| compound | space group | functional | remark | result |
|---|---|---|---|---|
| NbCuSrBaO6 | F-43m | DFT (r2SCAN) | - | magnetic moment 0.00 μB per formula unit |
| MnZnSe2 | P-6m2 | DFT (LDA) | another spin order may be lower | total magnetic moment 4.80 μB per formula unit |
| sodium molybdenum oxide Na3MoO4 | Pmn2_1 | r2SCAN+U | the magnetic order is undecided | total magnetic moment per formula unit 1.00 μB |
| lithium manganese telluride LiMnTe2 | P3_121 | DFT (r2SCAN) | - | net moment per formula unit 4.01 μB |
| erbium copper aluminum silicide Er3CuAl3Si2 | P-62m | DFT (LDA) | 4f moments left out | total magnetic moment 0.00 μB per formula unit |
| lead tin telluride PbSnTe2 | P4/mmm | DFT (r2SCAN) | - | total magnetic moment 0.00 μB/formula unit |
| RuTiAl intermetallic | I4mm | HISS | another spin order may be lower | net magnetic moment 1.00 μB per formula unit |
| copper niobium sulfide CuNbS2 | P6_3/mmc | DFT (r2SCAN) | - | total spin moment 0.00 μB per formula unit |
| Pd3Co | P63/mmc | LAK | - | net moment per formula unit 3.11 μB |
| hafnium telluride Hf2Te3 | R-3 | DFT (r2SCAN) | - | magnetic moment 0.00 μB/formula unit |
| InSb3O6 | R-3 | r2SCAN+rVV10 | - | total magnetic moment 0.00 μB per formula unit |
| BaPbMnO4 | I4mm | DFT (LDA) | - | total spin moment 0.00 μB per formula unit |